Calculated properties

formula & space group & functional & result \\
\hline
C2H6OS & P21/c & r2SCAN+rVV10 & elastic constant C$_{46}$ -0.9 GPa \\
HP-Bi2O3 & P31c & r2SCAN & elastic constant C$_{11}$ 89.6 GPa; elastic constant C$_{12}$ 28.2 GPa; elastic constant C$_{13}$ 8.8 GPa; elastic constant C$_{33}$ 103 GPa; elastic constant C$_{44}$ 28.9 GPa; elastic constant C$_{15}$ 2.3 GPa \\
C$_8$H$_9$CuF$_8$N$_4$Sb & #129 & r2SCAN+rVV10 & elastic constant C$_{11}$ 67.3 GPa; elastic constant C$_{12}$ 56.9 GPa; elastic constant C$_{13}$ 20.1 GPa; elastic constant C$_{33}$ 42.5 GPa; elastic constant C$_{44}$ 3.5 GPa; elastic constant C$_{66}$ 34.5 GPa \\
K$_2$RuONBr$_5$ & #62 & r2SCAN+rVV10 & elastic constant C$_{44}$ 7.5 GPa; elastic constant C$_{55}$ 7.4 GPa; elastic constant C$_{66}$ 6.8 GPa \\